According to PET-OMat-S (machine-learned potential), InGaP2 [P3m1] has a unit-cell volume of 94.59 Å³ and a number of atoms in the cell of 4.

According to r2SCAN+rVV10+SOC, Sc2TeS [R-3m, No. 166] has a unit-cell volume (hexagonal axes) of 252.5 Å³, a number of formula units Z of 3 and a volume per atom of 21.04 Å³.

At the DFT-PBEsol level, Cs2CaMnBr6 [P-3m1, No. 164] shows a unit-cell volume of 340.0 Å³ and a number of formula units Z of 1.

According to SCAN, NaLaAuSb [F-43m, No. 216] has a unit-cell volume of 421.6 Å³, a number of atoms in the cell of 16 and a volume per atom of 26.35 Å³.

At the DFT-r2SCAN level, MgPd4 [I4/m, No. 87] shows a unit-cell volume of 151.4 Å³, a number of atoms in the cell of 10 and a volume per atom of 15.14 Å³.

At the PBE+D3(BJ) level, W2S3Se [P-6m2] shows a unit-cell volume of 215.9 Å³ and a number of atoms in the cell of 12.

According to DFT-PBE, BP [Fm-3m, No. 225] has a unit-cell volume (8 atoms) of 80.82 Å³ and a volume per atom of 10.10 Å³.

According to DFT-r2SCAN, ThV2Al20 [Fd-3m, No. 227] has a unit-cell volume (Z = 8) of 3025 Å³ and a volume per atom of 16.44 Å³.

At the DFT-PBEsol level, TiNbCAs [P-3m1, No. 164] shows a unit-cell volume (Z = 2) of 107.9 Å³ and a volume per atom of 13.49 Å³.

According to PET-OMat-S (machine-learned potential), Pb2GeSi5 [Cmm2, No. 35] has a unit-cell volume of 407.4 Å³ and a number of formula units Z of 2.

At the DFT-r2SCAN level, U3Cu4Ge4 [Immm] shows a unit-cell volume of 398.0 Å³ and a number of atoms in the cell of 22.

According to DFT-HSE06, Sr3BiN [Pm-3m, No. 221] has a unit-cell volume of 142.0 Å³ and a number of formula units Z of 1.